First-principles data

Calculations on monoclinic Ag5Al2F12 (silver aluminum fluoride) (C2/m, no. 12) with r²SCAN yield a lattice vibrational entropy at 50 K of 82 J/(mol K), a lattice vibrational entropy at 100 K of 203 J/(mol K), a lattice vibrational entropy at 200 K of 405 J/(mol K), a lattice vibrational entropy at 298 K of 557 J/(mol K), a lattice vibrational entropy at 600 K of 859 J/(mol K) and a lattice vibrational entropy at 1000 K of 1094 J/(mol K).

With r²SCAN, we obtain for orthorhombic BaTeF6 (Fdd2, no. 43) a lattice vibrational entropy at 50 K of 35.2 J/(mol K), a lattice vibrational entropy at 100 K of 88.8 J/(mol K), a lattice vibrational entropy at 200 K of 177.6 J/(mol K), a lattice vibrational entropy at 298 K of 242.4 J/(mol K), a lattice vibrational entropy at 600 K of 371.2 J/(mol K) and a lattice vibrational entropy at 1000 K of 470.4 J/(mol K).

With r²SCAN, we obtain for PbFCl-type ZrOS a lattice vibrational entropy at 50 K of 2.1 J/(mol K), a lattice vibrational entropy at 100 K of 11.7 J/(mol K), a lattice vibrational entropy at 200 K of 37.2 J/(mol K), a lattice vibrational entropy at 298 K of 59.4 J/(mol K), a lattice vibrational entropy at 600 K of 106.2 J/(mol K) and a lattice vibrational entropy at 1000 K of 143.1 J/(mol K).

Calculations on tetragonal ThRh2Si2 (thorium rhodium silicide) (I4/mmm, no. 139) with r²SCAN yield a lattice vibrational entropy at 50 K of 12.0 J/(mol K), a lattice vibrational entropy at 100 K of 44.0 J/(mol K), a lattice vibrational entropy at 200 K of 102.5 J/(mol K), a lattice vibrational entropy at 298 K of 145.5 J/(mol K), a lattice vibrational entropy at 600 K of 228.0 J/(mol K) and a lattice vibrational entropy at 1000 K of 291.0 J/(mol K).